DFT results

Ni13Ga9 [C2/m] was studied in r2SCAN, where its states at the Fermi level per eV per atom of its element (Ni 3d) equals 0.53, its states at the Fermi level per eV per atom of its element (Ga 4s) equals 0.038 and its states at the Fermi level per eV per atom of its element (Ga 4p) equals 0.26.
the Ba-Ag-Zn compound BaAg$_2$Zn$_5$ [Immm] was studied in r2SCAN, where its states at the Fermi level per eV per atom of its element (Ba 5d) equals 1.05, its states at the Fermi level per eV per atom of its element (Ag 4d) equals 0.038 and its states at the Fermi level per eV per atom of its element (Zn 3d) equals 0.005.
Within r²SCAN+rVV10, indium titanium selenide (InTi$_3$Se$_6$) [P$\bar{3}$m1] is found to have a states at the Fermi level per eV per atom of its element (In 5s) of 0.084, a states at the Fermi level per eV per atom of its element (In 5p) of 0.46, a states at the Fermi level per eV per atom of its element (Ti 3d) of 0.82 and a states at the Fermi level per eV per atom of its element (Se 4p) of 0.082.
Within r²SCAN+rVV10, thallium telluride (Tl$_5$Te$_3$) [I4/mcm] is found to have a states at the Fermi level per eV per atom of its element (Tl 6s) of 0.12, a states at the Fermi level per eV per atom of its element (Tl 6p) of 0.067, a states at the Fermi level per eV per atom of its element (Te 5s) of 0.011 and a states at the Fermi level per eV per atom of its element (Te 5p) of 0.48.
Within r2SCAN, the Y-Au-Al compound Y$_4$Au$_3$Al [Pmm2] is found to have a states at the Fermi level per eV per atom of its element (Y 4d) of 0.93, a states at the Fermi level per eV per atom of its element (Au 5d) of 0.054 and a states at the Fermi level per eV per atom of its element (Al 3p) of 0.66.
Within r2SCAN, YbMnGe [Pnma] is found to have a states at the Fermi level per eV per atom of its element (Yb 5d) of 0.17, a states at the Fermi level per eV per atom of its element (Yb 4f) of 1.32, a states at the Fermi level per eV per atom of its element (Mn 3d) of 0.19, a states at the Fermi level per eV per atom of its element (Ge 4s) of 0.004 and a states at the Fermi level per eV per atom of its element (Ge 4p) of 0.10.
TaNb2W3 [P4/mmm] was studied in r2SCAN, where its states at the Fermi level per eV per atom of its element (Ta 5d) equals 0.47, its states at the Fermi level per eV per atom of its element (Nb 4d) equals 0.47 and its states at the Fermi level per eV per atom of its element (W 5d) equals 0.63.
Mg4Au5Sn [P4/mmm] was studied in r2SCAN, where its states at the Fermi level per eV per atom of its element (Au 5d) equals 0.050, its states at the Fermi level per eV per atom of its element (Sn 5s) equals 0.078 and its states at the Fermi level per eV per atom of its element (Sn 5p) equals 0.41.
Within r2SCAN, Cu$_{12}$Sb$_3$AsS$_{16}$ [Amm2] is found to have a states at the Fermi level per eV per atom of its element (Cu 3d) of 0.091, a states at the Fermi level per eV per atom of its element (Sb 5s) of 0.049, a states at the Fermi level per eV per atom of its element (Sb 5p) of 0.007, a states at the Fermi level per eV per atom of its element (As 4s) of 0.049, a states at the Fermi level per eV per atom of its element (As 4p) of 0.006 and a states at the Fermi level per eV per atom of its element (S 3p) of 0.096.
Within r2SCAN, the Sc-Ni-Zn compound Sc$_2$Ni$_2$Zn [Immm] is found to have a states at the Fermi level per eV per atom of its element (Sc 3d) of 0.71, a states at the Fermi level per eV per atom of its element (Ni 3d) of 0.30 and a states at the Fermi level per eV per atom of its element (Zn 3d) of 0.012.
Within r²SCAN+rVV10, MnTa$_2$Se$_2$S$_4$ [Cc] is found to have a states at the Fermi level per eV per atom of its element (Mn 3d) of 0.42, a states at the Fermi level per eV per atom of its element (Ta 5d) of 1.39, a states at the Fermi level per eV per atom of its element (Se 4p) of 0.27 and a states at the Fermi level per eV per atom of its element (S 3p) of 0.17.
Ca2Au3Ga4Bi [P-4m2] was studied in r2SCAN, where its states at the Fermi level per eV per atom of its element (Ca 3d) equals 0.30, its states at the Fermi level per eV per atom of its element (Au 5d) equals 0.074, its states at the Fermi level per eV per atom of its element (Ga 4s) equals 0.049, its states at the Fermi level per eV per atom of its element (Ga 4p) equals 0.36, its states at the Fermi level per eV per atom of its element (Bi 6s) equals 0.043 and its states at the Fermi level per eV per atom of its element (Bi 6p) equals 0.21.
calcium scandium iridium oxide (CaScIrO$_6$) [P$\bar{3}$1c] was studied in r2SCAN, where its states at the Fermi level per eV per atom of its element (Ca 3d) equals 0.037, its states at the Fermi level per eV per atom of its element (Sc 3d) equals 0.054, its states at the Fermi level per eV per atom of its element (Ir 5d) equals 1.34 and its states at the Fermi level per eV per atom of its element (O 2p) equals 0.42.
the Cr-Al-Sn compound Cr$_6$AlSn [R$\bar{3}$] was studied in r2SCAN, where its states at the Fermi level per eV per atom of its element (Cr 3d) equals 0.45, its states at the Fermi level per eV per atom of its element (Al 3p) equals 0.38, its states at the Fermi level per eV per atom of its element (Sn 5s) equals 0.055 and its states at the Fermi level per eV per atom of its element (Sn 5p) equals 0.42.
ordered Ga$_{0.75}$Al$_{0.25}$ [Cmmm] was studied in r2SCAN, where its states at the Fermi level per eV per atom of its element (Ga 4s) equals 0.12, its states at the Fermi level per eV per atom of its element (Ga 4p) equals 0.23 and its states at the Fermi level per eV per atom of its element (Al 3p) equals 0.21.
Within r2SCAN, the Ni-Zn-Ga compound NiZn$_2$Ga [P6$_3$/mmc] is found to have a states at the Fermi level per eV per atom of its element (Ni 3d) of 0.25, a states at the Fermi level per eV per atom of its element (Zn 3d) of 0.009, a states at the Fermi level per eV per atom of its element (Ga 4s) of 0.042 and a states at the Fermi level per eV per atom of its element (Ga 4p) of 0.39.
Within r2SCAN, the Zr-Ag-Ga compound Zr$_3$AgGa$_3$ [C2/m] is found to have a states at the Fermi level per eV per atom of its element (Zr 4d) of 1.02, a states at the Fermi level per eV per atom of its element (Ag 4d) of 0.096, a states at the Fermi level per eV per atom of its element (Ga 4s) of 0.008 and a states at the Fermi level per eV per atom of its element (Ga 4p) of 0.17.
the Mg-Al compound MgAl$_4$ [Immm] was studied in r2SCAN, where its states at the Fermi level per eV per atom of its element (Al 3p) equals 0.30.
the Mg-In-Ga compound Mg$_4$InGa$_2$ [P1] was studied in r2SCAN, where its states at the Fermi level per eV per atom of its element (In 5s) equals 0.070, its states at the Fermi level per eV per atom of its element (In 5p) equals 0.53, its states at the Fermi level per eV per atom of its element (Ga 4s) equals 0.081 and its states at the Fermi level per eV per atom of its element (Ga 4p) equals 0.46.
Within r2SCAN, La6FeSn2 [P-62m] is found to have a states at the Fermi level per eV per atom of its element (La 5d) of 0.62, a states at the Fermi level per eV per atom of its element (La 4f) of 0.072, a states at the Fermi level per eV per atom of its element (Fe 3d) of 0.45, a states at the Fermi level per eV per atom of its element (Sn 5s) of 0.008 and a states at the Fermi level per eV per atom of its element (Sn 5p) of 0.14.
Within r2SCAN, the Hf-Zr-Cu-Al compound HfZr$_2$Cu$_3$Al$_3$ [Amm2] is found to have a states at the Fermi level per eV per atom of its element (Hf 5d) of 0.58, a states at the Fermi level per eV per atom of its element (Zr 4d) of 0.59, a states at the Fermi level per eV per atom of its element (Cu 3d) of 0.098 and a states at the Fermi level per eV per atom of its element (Al 3p) of 0.17.
Within r2SCAN, vanadium silver antimonide (VAgSb) [P4/nmm] is found to have a states at the Fermi level per eV per atom of its element (V 3d) of 0.67, a states at the Fermi level per eV per atom of its element (Ag 4d) of 0.038, a states at the Fermi level per eV per atom of its element (Sb 5s) of 0.055 and a states at the Fermi level per eV per atom of its element (Sb 5p) of 0.30.
Within r2SCAN, barium iridium silicide (Ba$_2$Ir$_{12}$Si$_7$) [P$\bar{6}$] is found to have a states at the Fermi level per eV per atom of its element (Ba 5d) of 0.28, a states at the Fermi level per eV per atom of its element (Ir 5d) of 0.49 and a states at the Fermi level per eV per atom of its element (Si 3p) of 0.21.
Within r2SCAN, FeIr5 [Cm] is found to have a states at the Fermi level per eV per atom of its element (Fe 3d) of 0.57 and a states at the Fermi level per eV per atom of its element (Ir 5d) of 0.91.